First-principles data

[r2SCAN+D4] niobium tetraiodide (space group #36): calculated density = 5.36 g/cc, formation energy with respect to competing phases = -7 meV per atom; vs observed: density 5.6 g/cm³ (orthorhombic, 298 K)